Simulation summary

At the r²SCAN with HSE06 band edges level, Zn on the N site in N3TaZn2 (space group Cmc21) (4a site (0, 0.35, 0.86), in equilibrium with the host's decomposition products) (remark: further charges may be stable) shows a ΔE_f(q = -3) with the Fermi energy at the VBM of 15.15 eV.
At the r²SCAN level, Al4ScTa2 (space group I4/mmm) shows an imaginary part of the dielectric constant due to interband transitions at 0.5 eV of 27, an imaginary part of the dielectric constant due to interband transitions at 0.75 eV of 30, an imaginary part of the dielectric constant due to interband transitions at 1 eV of 37, an imaginary part of the dielectric constant due to interband transitions at 1.25 eV of 28, an imaginary part of the dielectric constant due to interband transitions at 1.5 eV of 24 and an imaginary part of the dielectric constant due to interband transitions at 2 eV of 19.
At the r²SCAN level, NdPtIn (space group P-62m) (remark: metallic, and in good metals electrons carry most of the heat) shows a B/G of 3.01, a longitudinal elastic wave velocity (v_l) of 3.67 km/s, a transverse speed of sound of 1.76 km/s, a Debye-averaged speed of sound of 1.98 km/s, a Debye temperature T_D of 207 K and a minimal lattice thermal conductivity (k_min) of 0.49 W m-1 K-1.
According to r²SCAN+U, Cu2O3Sr (space group Cmmm) has a thermal-conductivity-weighted median phonon mean free path Λ_50 at room temperature (Boltzmann transport, r2SCAN with Hubbard U) of 18.9 nm and a four-phonon scattering fraction for heat-carrying modes at room temperature from the Boltzmann transport equation with r2SCAN+U of 6.3 %.